Calculated properties

Crystal; Space group; System; Functional; Remark; Surface energy [J/m²]; measured
LiScO2; P41212; (001) surface, 6.6 Å film; DFT-PBEsol; -; 1.26; -
LaSH; P4/nmm, No. 129; (100)-oriented surface, 8.1 Å thick; PET-OMat-S (machine-learned potential); -; 0.90; -
YPt2B2C; I4/mmm, No. 139; (112)-oriented surface; DFT (r2SCAN); -; 1.26; -
SrPd5; P6/mmm, No. 191; (10-10)-oriented surface; DFT (r2SCAN); -; 1.36; -
Ac2Ru; I4/mcm, No. 140; (100)-oriented surface; DFT-PBE; -; 0.25; -
LaAuAs2; Pnma, No. 62; (210)-oriented surface; r²SCAN+rVV10; perhaps lowered by a distortion; 1.01; -
α-MgH2; P42/mnm; (110) surface; DFT (r2SCAN); -; 0.57; -
OsGe2; C2/m, No. 12; (10-1)-oriented surface; r²SCAN+rVV10; -; 1.52; -
GaSb; I-4m2, No. 119; (100)-oriented surface, 16.3 Å thick; DFT (LDA); doubtful: it includes the strain energy of another functional's geometry; 0.55; -
Ba3BiN; Pm-3m, No. 221; (211)-oriented surface; r²SCAN+rVV10; -; 0.62; -
HfO2; P4_2/nmc, No. 137; (100)-oriented surface, 5.4 Å thick; PW91; doubtful: it includes the strain energy of another functional's geometry; 1.80; -
Pt3Se4Te2; C2/m; (010) surface, 5.8 Å film; PET-OMAD-S (machine-learned potential); -; 0.86; -
fcc Ni; -; (001)-oriented surface, 10.6 Å thick; WC; doubtful: it includes the strain energy of another functional's geometry; 2.59; Ni (Fm-3m): mean surface energy 2.28 J/m² (solid-vapor surface)
ScAuAl; P-62c, No. 190; (30-34)-oriented surface; DFT (r2SCAN); -; 1.50; -
Al3IrO6; R3, No. 146; (0001)-oriented surface, same orientation, cut at a different position; DFT (r2SCAN); may be polar; 1.81; -
Ni4InSb; P-6m2, No. 187; (11-20)-oriented surface, 4.2 Å thick; vdW-DF-cx; doubtful: it includes the strain energy of another functional's geometry; 1.37; -
Pt3Ga7; Im-3m, No. 229; (110)-oriented surface, same orientation, cut at a different position; r²SCAN+rVV10; -; 1.37; -
NaAgClBr; R3m, No. 160; (11-20)-oriented surface, 8.1 Å thick; DFT-PBEsol; -; 0.25; -
Ra; Im-3m; (110) surface, 10.7 Å film; PET-MAD-S 1.6 (machine-learned potential); -; 0.23; -
ZnSiN2; R3m, No. 160; (11-20)-oriented surface, 9.3 Å thick; PBE+D3(BJ); doubtful: it includes the strain energy of another functional's geometry; 1.38; -
rock-salt CsCl; Fm-3m; (001) surface, 13.8 Å film; DFT (LDA); doubtful: it includes the strain energy of another functional's geometry; 0.18; -
rhombohedral perovskite LaGaO3; -; (11-20)-oriented surface, 8.3 Å thick; revPBE+D3(BJ); doubtful: it includes the strain energy of another functional's geometry; 1.60; -
BaBeSi; P6_3/mmc, No. 194; (10-11)-oriented surface; DFT-PBE; -; 0.73; -
Ca4CTeI2; C2/m, No. 12; (010)-oriented surface, 6.2 Å thick; SevenNet-l3i5 (machine-learned potential); -; 0.13; -